Computed values

We ran DFT (r2SCAN) on V3AlC (space group Cmcm) and found that its vibrational free energy (50 K) is 63 meV/atom, its vibrational free energy (100 K) is 62 meV/atom, its vibrational free energy (200 K) is 54 meV/atom, its vibrational free energy (298 K) is 38 meV/atom, its vibrational free energy (600 K) is -47 meV/atom and its vibrational free energy (1000 K) is -216 meV/atom.

We ran DFT (r2SCAN) on ordered Mg0.25Hg0.25Zn0.5S (space group I-42m, #121) and found that its density-of-states mass of the electrons is 0.21 mₑ, its density-of-states mass of the holes is 2.03 mₑ, its electrons' least distance to the next band, among the states near their edge is 1.79 eV, its electron mass in the lightest direction is 0.22 mₑ, its electron mass in the heaviest direction is 0.23 mₑ and its distance from the electrons' edge to the other spin's is 0.00 eV.

When Y2Sc2Ga2O (space group I4/mmm, #139) is calculated with DFT (r2SCAN), the absorption of a small sphere in water (400 to 700 nm) is 22 μm²/μm³ and the absorption of a small sphere in water (700 to 1350 nm) is 4.9 μm²/μm³.

When Ba3IrN3 (space group P6_3/m, #176) is calculated with hybrid DFT (HSE06), the calculated band gap is 0.00 eV.

When Nb3Se2 (space group I4/mmm, #139) (+2% biaxial strain in the (001) plane) is calculated with r2SCAN+D3(BJ), the strain normal to the (001) plane is -1.065 %.

We ran hybrid DFT (HSE06) on an yttrium self-interstitial in SrY2O4 (space group Pnma, #62) and found that its zero phonon line (hole capture at charge +2) is 4.54 eV, its relaxation energy (hole capture at charge +2) is 0.91 eV, its emission peak if radiative (hole capture at charge +2) is 3.63 eV and its emission width at 300 K (hole capture at charge +2) is 0.60 eV.

We ran DFT (r2SCAN) on Hf6Sn2P (space group P-62m, #189) and found that its interband ε2 (3 eV) is 11 and its interband ε2 (5 eV) is 8.7.

We ran DFT (r2SCAN) on CsBiCr2O8 (space group C2/m, #12) and found that its energy above hull is 0.0 meV/atom, its cohesive energy is 4.57 eV/atom, its density is 4.13 g/cm³ and its formation energy with spin-orbit coupling is -1.800 eV/atom.

When Ti6Fe5Al (space group Immm, #71) is calculated with DFT (r2SCAN), the longest distance from Fe to its first shell of neighbours is 2.992 Å.

We ran DFT (r2SCAN) on Er2LuC2 (space group I4_1/amd, #141) and found that its energy of formation is -0.44 eV/atom.

When fluorite-type NpH2 is calculated with DFT (r2SCAN), the states at the Fermi level per eV per atom of its element (Np 6d) is 0.38, the states at the Fermi level per eV per atom of its element (Np 5f) is 0.41 and the states at the Fermi level per eV per atom of its element (H 1s) is 0.003.

We ran r2SCAN with HSE06 band edges on N on F's site in Ba2BN2F (space group Pnma) (in the growth that favours it most) and found that its formation energy with Fermi level at valence band top (charge 0) is 3.28 eV, its formation energy with Fermi level at valence band top (charge -1) is 4.34 eV and its formation energy with Fermi level at valence band top (charge -2) is 6.56 eV.

When PdIr2O6 (space group P321, #150) is calculated with r2SCAN shifted to the HSE06 gap, the calculated onset above band gap is 0.08 eV, the onset of direct absorption at 10 per μm is 1.19 eV, the direct absorption at 589 nm is 50 per μm and the efficiency of an ideal solar cell 0.5 μm thick by direct absorption is 30.2 %.

When SrMgAu2In2 (space group P-3m1, #164) is calculated with DFT (r2SCAN), the lowest optical phonon at the zone centre (negative if imaginary) is 44.55 cm⁻¹.

When the La 3d level in La2Au2Al (space group C2/m, #12) (reference: fcc lanthanum, in space group 225) is calculated with DFT (r2SCAN), the initial state part of the shift is 0.14 eV.

We ran r2SCAN+rVV10 on Sn2O3(10-1) (space group C2/m, #12) (top layer O, then SnO) and found that its calculated gap at face is 1.51 eV.

When RbNi3(CO3)4 (space group R32, #155) is calculated with r2SCAN+U, the nearest neighbours (C–O) is 1.26 Å, the nearest neighbours (Ni–O) is 1.98 Å and the nearest neighbours (Rb–O) is 2.65 Å.

When NaCa2Si3O8(OH) (space group P-1, #2) is calculated with DFT (r2SCAN), the calculated band gap is 5.67 eV.

When YLuAl2O6 (space group P-3m1, #164) (+1% uniaxial strain along [1-100]) is calculated with DFT (r2SCAN), the volume is 11.6 Å³/atom.

When ordered LaZn2Sn0.5Ge1.5 (space group P-4m2, #115) is calculated with DFT (r2SCAN), the electrons per atom (filled shells, La 5d) is 2.2, the band centre from the Fermi level (filled shells, La 5d) is -3.29 eV, the electrons per atom (filled shells, La 4f) is 0.2, the band centre from the Fermi level (filled shells, La 4f) is -1.66 eV, the electrons per atom (filled shells, Zn 3d) is 9.9 and the band centre from the Fermi level (filled shells, Zn 3d) is -8.23 eV.

When ZrNbAl2 (space group P4/mmm, #123) is calculated with DFT (r2SCAN), the mean Bader basin volume (Zr) is 15.7 Å³, the mean Bader basin volume (Nb) is 20.1 Å³ and the mean Bader basin volume (Al) is 17.9 Å³.

We ran DFT (r2SCAN) on NiIr3 (space group C2/m, #12) and found that its absorption of a small sphere in water (400 to 700 nm) is 7.9 μm²/μm³ and its absorption of a small sphere in water (700 to 1350 nm) is 1.8 μm²/μm³.

We ran DFT (r2SCAN) on Ba4O3F2 (space group C2/m, #12) and found that its shear modulus is 19.2 GPa, its Young's modulus is 51.4 GPa, its Poisson ratio is 0.34, its density is 5.00 g/cm³, its hydrostatic bulk modulus is 51.9 GPa and its universal anisotropy index is 0.55.

When ZrNbGe2Sb2 (space group P4mm, #99) is calculated with DFT (r2SCAN), the density of states within about 0.2 eV of the Fermi level is 0.281 states/eV per atom.

We ran DFT (r2SCAN) on CuAgAuZn2 (space group Cmcm) and found that its colour CIELAB (L*) is 87, its colour CIELAB (a*) is 6, its colour CIELAB (b*) is 7 and its colour CIELAB (C*) is 9.

We ran DFT (r2SCAN) on NaGe (space group C2/c, #15) and found that its hole mass (along b) is 0.30 m_e, its hole mass (at 4° from [101]) is 1.6 m_e and its hole mass (along [10−1]) is 12 m_e.

When IrTeBr (space group R3m, #160) is calculated with DFT-LDA, the hole mass (harmonic mean over directions) is 0.916 m_e.

When CaNpTcO6 (space group P-31c, #163) is calculated with DFT (r2SCAN), the effective density of valence states at 300 K is 9.2e+19 per cm³, the distance to the next valence band of its spin is 0.00 eV and the distance to the valence top of the other spin is 1.63 eV.

We ran r2SCAN+rVV10 on Cu3SeI (space group P1, #1) and found that its mean Bader charge (Cu) is 0.30 e, its mean Bader charge (Se) is -0.56 e and its mean Bader charge (I) is -0.33 e.

We ran r2SCAN+rVV10 on the 193Ir Mössbauer spectrum of IrTeSe (space group P3m1) and found that its isomer shift against Ir metal (Ir) is -0.35 mm/s.

We ran DFT (r2SCAN) on CaPdAuZn (space group R3m, #160) (remark: doubtful) and found that its resistivity times mean free path, ρλ (along c) is 20.28 10⁻¹⁶ Ω m².

We ran DFT (r2SCAN) on Ag3AsO4 (space group C2/c, #15) and found that its mean on site force constant (Ag) is 84 N/m, its mean on site force constant (As) is 700 N/m and its mean on site force constant (O) is 224 N/m.